BaMgIn11(021) surface (C2/m), BaIn4 termination above In by r²SCAN → electron work function 3.6 eV
Mg3Au (P-3c1) by r²SCAN → ratio of absorption cross-section to particle volume for a small sphere suspended in water at wavelengths of 400 to 700 nm 13 μm²/μm³, ratio of absorption cross-section to particle volume for a small sphere suspended in water at wavelengths of 700 to 1350 nm 3.7 μm²/μm³
CaAu2Al (R-3m) by r²SCAN → electric field gradient Vzz at Ca -1.88 ×10²¹ V/m², Ca quadrupolar asymmetry parameter ηQ 0.00, magnitude of CQ(Ca) 1.85 MHz, max. NQR freq. (Ca) 0.397 MHz, electric field gradient Vzz at Al 3.47 ×10²¹ V/m², Al quadrupolar asymmetry parameter ηQ 0.00
LiErS2 (R-3m) by r²SCAN shifted to the HSE06 gap (remark: 4f levels left out) → direct absorption onset at α = 1 μm⁻¹ 4.08 eV, theoretical blueshift of the absorption onset from the bandgap 1.16 eV, direct absorption onset at α = 10 μm⁻¹ 4.11 eV, 589 nm absorption coefficient due to k-conserving transitions 0.00 per μm, ideal PCE at 0.5 μm absorber thickness (direct transitions only) 0.0 %
Ru3Al2Si3 (P-1), Al on Ru's site, site 2i at 0.37 0.03 0.23, in the growth that favours it most by r²SCAN with HSE06 band edges (remark: further charges may be stable) → defect formation energy E^f for a mid-gap Fermi level 2.23 eV
GeVO2 (C2/m) by r²SCAN+U → electric field gradient Vzz at Ge 7.84 ×10²¹ V/m², Ge quadrupolar asymmetry parameter ηQ 0.09, magnitude of CQ(Ge) 37.2 MHz, max. NQR freq. (Ge) 6.19 MHz, electric field gradient Vzz at V -7.07 ×10²¹ V/m², V quadrupolar asymmetry parameter ηQ 0.62
Ru4Pt (Immm) by PET-OMat-S (machine-learned potential) → B0 279 GPa
Sr2Sc2Sb2S (I4/mmm) by r²SCAN+rVV10 → bulk modulus −V(∂P/∂V) 53.9 GPa
Nb2W3 (I4/mmm) by r²SCAN → atomic volume 17 Å³/atom
Mg6Ir2Cu (P-3m1) by r²SCAN → ωp 4.77 eV, √⟨v_F²⟩ 5.91 ×10⁵ m/s, ρ0 × λ 14.5 ×10⁻¹⁶ Ω m², minimum plasma energy ħω_p 4.28 eV, maximum plasma frequency 5.00 eV, resistivity × MFP along the best axis 13.6 ×10⁻¹⁶ Ω m²
N (nitrogen) (Immm), at 3 GPa by r²SCAN+D3(BJ) → volume change -23.92 %
TaVO5 (C2/c), neutral vanadium-site vacancy (v_V) by r²SCAN+U → change in net magnetic moment per vacancy 1 μB
amorphous Zr50Al19N31 (at.%) by r²SCAN (remark: a learned potential made the glass) → harmonic vibrational heat capacity per unit mass at 500 K 0.424 kJ/(kg K), harmonic vibrational heat capacity per unit mass at 600 K 0.433 kJ/(kg K)
Co3MnSe4 (P-43m), at 300 K by r²SCAN → phonon frequency at 50% of cumulative κ_lat (grain size 100 nm) 53 cm-1, phonon frequency at 90% of cumulative κ_lat (grain size 100 nm) 146 cm-1
Ti2Ir2PdCuAl2 (P-4m2) by r²SCAN → free-carrier plasma energy without interband screening 3.68 eV, smallest eigenvalue of the unscreened plasma frequency tensor 3.57 eV, lowest plasmon energy 17.92 eV, solar-weighted absorptance of an optically thick sample 50 %, daylight transmission at 10 nm thickness 27 %, spectral width of the hyperbolic regime 0.00 eV
orthorhombic silicon disulfide(100) surface by r²SCAN+rVV10 → specific surface energy 0.1 J/m2
R32 Ni3Se2(10-11) on R-3m Ba2PCl(10-14) by r²SCAN+rVV10 → minimum atom–atom distance between film and substrate 2.13 angstrom, dipole potential step across the interface 1.63 eV
Ba3SrNb2O9 (P63/mmc) by r²SCAN → density-of-states mass of conduction electrons 3.4 m0, effective density of states in the conduction band at 300 K 1.6e+20 per cm³, E_CB2 − E_CB1 0.00 eV, effective mass of a hole (m*h) 3.1 m0, valence-band density-of-states effective mass 3.8 m0, Nv at 300 K 1.8e+20 per cm³
Sr2PbO4 (strontium orthoplumbate) (I4/mmm) by SevenNet-l3i5 (machine-learned potential) → lowest zone-centre optic mode frequency (negative when imaginary) -56.57 cm-1
CaRh3Ga2 (P6/mmm) by PET-OMAD-S (machine-learned potential) (remark: without LO-TO splitting) → highest-frequency Γ mode without LO–TO splitting 296 cm-1
C16H12BrNO5S (P-1) by r²SCAN+rVV10 → closest C–H contact distance 1.08 angstrom, closest C–O contact distance 1.21 angstrom, first-neighbor distance r(C–C) 1.38 angstrom, closest C–N contact distance 1.41 angstrom, closest O–S contact distance 1.43 angstrom, closest C–Br contact distance 1.90 angstrom
SrPd2Bi2 (P21/m) by r²SCAN+rVV10 → worst-axis ρ0λ 35.5 ×10⁻¹⁶ Ω m²
MnCN2 (manganese carbodiimide) (R-3m) by r²SCAN → ΔHf -0.3 eV/atom
BiAsO3 (P21/c) by r²SCAN → high-frequency dielectric constant ε∞ (r2SCAN) 5.05